Simulation summary

| crystal | symmetry | method | (ρλ)_max (worst transport axis) [×10⁻¹⁶ Ω m²] |
|---|---|---|---|
| Mg₈Pd₂Bi | C2/m, #12 | r²SCAN | 18.8 |